Computed values

Task: estimate the r²SCAN-L result for Mn₂LaSi₂N in Cmmm, no. 65.
Answer: net moment per formula unit 0.00 μB

Task: estimate the r²SCAN+rVV10 result for K₆Si₂O₇ in P2₁/c, no. 14.
Answer: net moment per formula unit 0.00 μB

Task: estimate the r2SCAN result for Sc8N7 in Fm-3m.
Answer: net moment per formula unit 0.00 μB

Q: What does r2SCAN give for barium gallium antimonide (Ba₅Ga₂Sb) in I4/mcm, no. 140?
A: The net moment per formula unit is 2.26 μB.